DFT results

Within r2SCAN, ordered Ge0.5Si0.5SbAs (Pnma) is found to have a volume of the unit cell (24 atoms) of 681.6 Å³. Within PBEsol, Ce2N2Se (P-3m1) is found to have a volume of the unit cell (Z = 1) of 90.46 Å³ and a volume per atom of 18.09 Å³. Mg8TiSi3O16 (Pm) was studied in MACE-MPA-0+D3(BJ) (machine-learned potential), where its volume of the unit cell (28 atoms) equals 298.5 Å³. Within r2SCAN+rVV10, SnMoS2Se2 (P3m1) is found to have a volume of the unit cell (12 atoms) of 259.1 Å³. Within PBEsol, GaB2N2As (P3m1) is found to have a volume of the unit cell of 62.09 Å³ and a number of formula units Z of 1. Hf2NbAs (P4/mmm) was studied in r2SCAN, where its volume of the unit cell equals 75.43 Å³, its number of formula units Z equals 1 and its volume per atom equals 18.86 Å³. YPdF6 (P-1) was studied in r2SCAN+rVV10, where its volume of the unit cell equals 112.2 Å³ and its number of atoms in the cell equals 8. Within r2SCAN, K2NiF4-type Ba2RuO4 (I4/mmm) is found to have a volume of the unit cell of 211.7 Å³, a number of atoms in the cell of 14 and a volume per atom of 15.12 Å³. Within BLYP, ZrTi3Ge2 (Fmm2) is found to have a volume of the unit cell of 434.1 Å³ and a number of formula units Z of 4. Within PBEsol, Li3MgO (R-3m) is found to have a volume of the unit cell (hexagonal axes) of 203.9 Å³ and a number of atoms in the cell of 15. Within HSEsol+SOC, La2Ti2HfZrPt4 (C222) is found to have a volume of the unit cell of 427.3 Å³ and a number of formula units Z of 2. Ca2Mg2NiAs3 (P63/mmc) was studied in r2SCAN, where its volume of the unit cell (16 atoms) equals 345.0 Å³.